Calculated properties

compound & symmetry & case & functional & Seebeck coefficient α for a doping density of 1e+18/cm³ at 600 K [μV K⁻¹] & Seebeck coefficient α for a doping density of 1e+19/cm³ at 600 K [μV K⁻¹] & Seebeck coefficient α for a doping density of 1e+20/cm³ at 600 K [μV K⁻¹] \\
\hline
calcium indate (CaIn2O4) & Cmcm & negative charge carriers (e⁻) & r2SCAN+SOC & -414 & -223 & -76 \\